Within r²SCAN, rhombohedral Sc₄Au₃Al in R3̄m is found to have a distance between the nearest scandium and gold atoms of 2.78 Å and a distance between the nearest scandium and aluminum atoms of 2.96 Å.
hexagonal YHf₅ in P6̄2m was studied in r²SCAN, where its nearest-neighbour Hf–Hf distance equals 3.14 Å and its distance between the nearest yttrium and hafnium atoms equals 3.24 Å.
CeAcS3 in Pnma was studied in r2SCAN+rVV10, where its distance between the nearest cerium and sulfur atoms equals 2.87 Å and its distance between the nearest actinium and sulfur atoms equals 2.96 Å.
Within r2SCAN+U, monoclinic LiFeGe₂O₆ in C2/c is found to have a distance between the nearest germanium and oxygen atoms of 1.72 Å, a distance between the nearest iron and oxygen atoms of 1.94 Å and a distance between the nearest lithium and oxygen atoms of 2.08 Å.
Within r²SCAN, monoclinic Fr₃TlF₆ in P2₁/c is found to have a distance between the nearest thallium and fluorine atoms of 2.18 Å and a distance between the nearest francium and fluorine atoms of 2.93 Å.
orthorhombic Y₃PdSi₂ in Pnma was studied in r²SCAN, where its distance between the nearest palladium and silicon atoms equals 2.55 Å and its distance between the nearest yttrium and palladium atoms equals 2.88 Å.
Within r²SCAN, ScHfCS in P-3m1 is found to have a distance between the nearest hafnium and carbon atoms of 2.30 Å, a distance between the nearest scandium and carbon atoms of 2.31 Å and a distance between the nearest hafnium and sulfur atoms of 2.64 Å.
Within r2SCAN+U, FrNpBr6 in R-3m is found to have a distance between the nearest neptunium and bromine atoms of 2.69 Å and a distance between the nearest francium and bromine atoms of 3.95 Å.
Within r²SCAN, monoclinic Ce₃Be₂Si₄ in C2/m is found to have a distance between the nearest beryllium and silicon atoms of 2.22 Å and a distance between the nearest cerium and silicon atoms of 3.10 Å.
hexagonal Y₂Sc₆Zr in P6/mmm was studied in r²SCAN, where its nearest-neighbour Sc–Sc distance equals 2.96 Å, its nearest-neighbour Y–Y distance equals 3.25 Å and its nearest-neighbour Zr–Zr distance equals 3.25 Å.
monoclinic Rb₃FeSe₄ in C2 was studied in r2SCAN+rVV10, where its distance between the nearest iron and selenium atoms equals 2.32 Å, its nearest-neighbour Se–Se distance equals 2.39 Å and its distance between the nearest rubidium and selenium atoms equals 3.32 Å.
Within r²SCAN, orthorhombic K₂HoWO₄(PO₄) in Ibca is found to have a distance between the nearest phosphorus and oxygen atoms of 1.53 Å, a distance between the nearest tungsten and oxygen atoms of 1.77 Å, a distance between the nearest holmium and oxygen atoms of 2.26 Å and a distance between the nearest potassium and oxygen atoms of 2.68 Å.
Within r²SCAN, monoclinic Ca₃Au₇Ge₄ in C2/m is found to have a distance between the nearest gold and germanium atoms of 2.57 Å, a distance between the nearest calcium and germanium atoms of 3.10 Å and a distance between the nearest calcium and gold atoms of 3.12 Å.
Within r2SCAN+U+rVV10, TlMoH2Cl8 in P-1 is found to have a distance between the nearest hydrogen and chlorine atoms of 1.31 Å, a distance between the nearest molybdenum and chlorine atoms of 2.30 Å and a distance between the nearest thallium and chlorine atoms of 3.41 Å.
cubic Fr₂KTmCl₆ in Fm3̄m was studied in r2SCAN+rVV10, where its distance between the nearest thulium and chlorine atoms equals 2.58 Å, its distance between the nearest potassium and chlorine atoms equals 2.94 Å and its distance between the nearest francium and chlorine atoms equals 3.90 Å.
Within r²SCAN, rhombohedral Mg₂ZrSnO₆ in R3 is found to have a distance between the nearest tin and oxygen atoms of 2.03 Å, a distance between the nearest magnesium and oxygen atoms of 2.04 Å and a distance between the nearest zirconium and oxygen atoms of 2.04 Å.
AgGe2AsSe6 in C2/c was studied in r2SCAN+rVV10, where its distance between the nearest germanium and selenium atoms equals 2.36 Å, its distance between the nearest arsenic and selenium atoms equals 2.44 Å and its distance between the nearest silver and selenium atoms equals 2.54 Å.
monoclinic K₃TbBi₂Te₆ in C2/m was studied in r2SCAN+rVV10, where its distance between the nearest terbium and tellurium atoms equals 3.11 Å, its distance between the nearest bismuth and tellurium atoms equals 3.15 Å and its distance between the nearest potassium and tellurium atoms equals 3.49 Å.
hexagonal CrCoAs in P6̄2m was studied in r²SCAN, where its distance between the nearest cobalt and arsenic atoms equals 2.35 Å and its distance between the nearest chromium and arsenic atoms equals 2.53 Å.
Within r2SCAN+rVV10, SnSbP in Cm is found to have a nearest-neighbour P–P distance of 2.15 Å, a distance between the nearest antimony and phosphorus atoms of 2.56 Å and a distance between the nearest tin and phosphorus atoms of 2.65 Å.
Within r²SCAN, tetragonal BaYPt₂ in P4/mmm is found to have a distance between the nearest yttrium and platinum atoms of 2.96 Å and a distance between the nearest barium and platinum atoms of 3.40 Å.
Within r²SCAN, simmonsite (Na₂LiAlF₆) is found to have a distance between the nearest aluminum and fluorine atoms of 1.81 Å, a distance between the nearest lithium and fluorine atoms of 2.00 Å and a distance between the nearest sodium and fluorine atoms of 2.28 Å.
Within r²SCAN, hexagonal YMg₅ in P6/mmm is found to have a nearest-neighbour Mg–Mg distance of 2.98 Å and a distance between the nearest yttrium and magnesium atoms of 3.44 Å.
Within r²SCAN, orthorhombic Nb₂Co₂Zn in Immm is found to have a nearest-neighbour Co–Co distance of 2.32 Å, a distance between the nearest cobalt and zinc atoms of 2.40 Å and a distance between the nearest niobium and cobalt atoms of 2.49 Å.